DFT results

Ta$_2$La$_2$O$_5$Se$_2$ (space group I4/mmm, tetragonal) by DFT-HSE06 => sizes of the largest moments within atomic spheres (Ta) 0.20 μB
HfLa$_2$O$_5$ (space group Cmcm, orthorhombic) by DFT-r2SCAN => electron density of states mass 0.62 m_e, effective density of conduction states at 300 K 1.2e+19 per cm³, distance to the next conduction band 0.87 eV, hole mass 2.7 m_e, hole density of states mass 6.1 m_e, effective density of valence states at 300 K 3.8e+20 per cm³
Ag4Hg3Sn2Se9 (space group P1), (1-10) surface by r2SCAN+rVV10 => surface energy 0.3 J/m²
AuCuSeS$_3$ (space group P2$_1$/m, monoclinic) by DFT-r2SCAN => formation energy -0.1 eV per atom
CrCuAgF$_6$ (space group C2/c, monoclinic), at 300 K by r2SCAN+U => median speed (heat carriers along the worst direction) 0.99 km/s, median lifetime (heat carriers along the worst direction) 3.3 ps
RbNa2TcO4 (space group I-4) by DFT-PBEsol (remark: doubtful: two programs disagree under PBEsol) => formation energy -1.6 eV per atom
ReGdH$_9$ (space group P6$_3$/mmc, hexagonal) by DFT-r2SCAN => field gradient Vzz (Gd) -15.8 ×10²¹ V/m², field gradient's asymmetry (Gd) 0.08, quadrupole coupling size (Gd) 485 MHz, highest NQR line (Gd) 243 MHz, field gradient Vzz (Re) 2.07 ×10²¹ V/m², field gradient's asymmetry (Re) 0.54
Mn$_2$Nb (space group Fd$\bar{3}$m, cubic) by DFT-r2SCAN => log moment slope with log volume 1.67, hydrostatic bulk modulus 103 GPa